* AgSnAsTe3 (space group P21/m), 119Sn Mössbauer spectrum: r2SCAN+rVV10 Sn isomer shift δ (vs. CaSnO3 or SnO2) 3.45 mm/s, quadrupolar splitting for Sn -0.62 mm/s, Sn-site Vzz 7.52 ×10²¹ V/m², quadrupole asymmetry parameter for tin 0.07
* Sc6RuSn2 intermetallic (space group P-62m, hexagonal), recoil-free γ-ray resonance absorption by tin-119: r2SCAN Sn isomer shift δ (vs. CaSnO3 or SnO2) 1.77 mm/s, quadrupolar splitting for Sn -0.39 mm/s, Sn-site Vzz 4.68 ×10²¹ V/m², quadrupole asymmetry parameter for tin 0.00